Calculations on CdC4O4·2H2O [P21/c] with r2SCAN+rVV10 yield a m$_{e}$*[010] of 0.72 m_e, an electron m* at 8° relative to the c axis of 0.98 m_e and an effective mass of conduction electrons along a direction inclined 8° to the reciprocal lattice vector a* of 1.4 m_e.

Calculations on MnSe2O5 [Pbcn] with hybrid DFT (HSE06) yield a maximum magnitude of the atomic-sphere moment μ(Mn) of 4.29 μB.

Calculations on Zn2HgSeTe2 [Cm] with MACE-MPA-0 (machine-learned potential) yield an isotropic shear modulus μ (Hill approximation) of 17.97 GPa, a modulus of elasticity (Hill average) of 47.29 GPa, a Poisson's ratio (Voigt–Reuss–Hill average) of 0.316, a longitudinal sound velocity v$_{l}$ (polycrystalline) of 3.289 km s⁻¹, a transverse acoustic velocity v$_{T}$ in polycrystalline form of 1.706 km s⁻¹ and a Debye temperature Θ$_{D}$ from the average sound velocity of 183.3 K.

With r2SCAN+rVV10, we obtain for C12H10Cl2HgN2 [P-1] a shortest H–C bond length of 1.08 Å, a shortest N–C bond length of 1.28 Å, a shortest N–Hg bond length of 2.32 Å, a shortest Hg–Cl bond length of 2.44 Å and a shortest H–Cl bond length of 2.66 Å.

Calculations on the zirconium monosulfide (001) [P4/nmm]/Y$_{2}$BiO$_{2}$ (101) [I4/mmm] interface with r2SCAN+rVV10 yield a work of separation (WoS) of 1.01 J m-2, a shortest nearest-neighbour distance across the interface of 2.20 Å and a CPD of 1.11 eV.

With r2SCAN+rVV10 with HSE06 band edges, we obtain for Sr on Ag's site in AgCuInGaTe4 [I-4] a (1+/0) thermodynamic transition level above the valence band edge of 1.10 eV and a (1+/0) thermodynamic transition level below the conduction band edge of 0.01 eV.

With r2SCAN+rVV10, we obtain for C$_{12}$H$_{14}$CoN$_{4}$O$_{6}$ [No. 2] a net magnetic moment μ of 0.08 μB per atom.

Calculations on CuAlP$_{2}$S$_{6}$ [No. 146] with DFT (r2SCAN) yield a heat of formation of -0.54 eV atom⁻¹.

With DFT (r2SCAN), we obtain for Y$_{2}$MgCu$_{3}$ [No. 164] an average volume of yttrium atoms by Bader partitioning of 16.1 Å3, an average volume of magnesium atoms by Bader partitioning of 6.9 Å3 and an average volume of copper atoms by Bader partitioning of 25.1 Å3.

With r2SCAN+rVV10, we obtain for a (01$\bar{1}$3)-oriented 1T-SiTe$_{2}$ surface (Te-terminated, with Si beneath) a surface formation energy of 0.18 J m-2.

Calculations on a H interstitial defect in Sc$_{4}$Co$_{7}$Ge [No. 164] with DFT (r2SCAN) yield a binding energy E$_{b}$ of one inserted H atom of 0.12 eV, a partial atomic volume of a single added H atom of 3.3 Å3, a change in total magnetic moment of the cell on adding one H atom of 0.05 μB and a loss of net moment upon insertion of a single hydrogen atom of -0.05 μB.

Calculations on LaAlGe [No. 109] with r2SCAN + spin-orbit coupling (remark: The undoped crystal's own electrons and holes change the coefficient by 10 μV/K or more up to 10²⁰ per cm³ at 300 K, up to 10²¹ at 600 K and up to 10²¹ at 900 K, and the second set's often at heavier doping and lower temperature too. Those values, of which some even have their sign reversed, hang on the overlap, and on giving electrons and holes the same relaxation time. r2SCAN can close a real gap. HSE06 gives these bands no gap) yield a σ/τ at zero doping and T = 300 K of 38 ×10¹⁸ per Ω m s, a σ/τ at zero doping and T = 600 K of 54 ×10¹⁸ per Ω m s and a σ/τ at zero doping and T = 900 K of 73 ×10¹⁸ per Ω m s.

With DFT (r2SCAN), we obtain for a Pt substitutional on Pd in LaPdP [No. 194] (site fraction 1/8) (remark: doubtful) a DOS near E$_{F}$ (about ±0.4 eV) of 0.304 states/eV per atom.

Calculations on La3CeCu2O8 [Amm2, #38] with DFT (PBEsol) yield a heat of formation of -2.80 eV atom⁻¹.

Calculations on AmCl3·6H2O [P2/c] with r2SCAN+rVV10 yield a calculated direct band gap of 0.81 eV and a calculated electronic band gap E$_{g}$ with SOC included of 0.49 eV.

Calculations on PrTi$_{2}$Al$_{20}$ [No. 227] with DFT (r2SCAN) yield a color coordinate L* of 87, a CIELAB a* of 1, a b* coordinate in CIELAB colour space of 3 and a C*$_{ab}$ of 3.